Calculated properties

Co$_{5}$MnGe$_{2}$ (No. 139)
functional: r2SCAN
net magnetic moment: 10.53 μB/formula unit

L12 Pd$_{3}$Mn (No. 221)
functional: vdW-DF-cx
remark: other calculations of this phase find no net moment
net magnetic moment: 4.50 μB/formula unit

CrHg$_{2}$Rb$_{2}$Br$_{4}$ (No. 139)
functional: r2SCAN+rVV10
net magnetic moment: 0.00 μB/formula unit

ZnB2S4 (Pc)
functional: r2SCAN
net magnetic moment: 0.00 μB/formula unit

Hg$_{3}$MgTe$_{4}$ (No. 215)
functional: r2SCAN+rVV10
net magnetic moment: 0.00 μB/formula unit

MnPb$_{2}$O$_{4}$ (No. 114)
functional: BLYP
remark: in its own antiferromagnetic order
net magnetic moment: 0.00 μB/formula unit

Mg17Al12 (I-43m)
functional: r2SCAN
net magnetic moment: 0.00 μB/formula unit

TbCoSn2 (P21/m)
functional: r2SCAN
remark: 4f moments left out
net magnetic moment: 0.00 μB/formula unit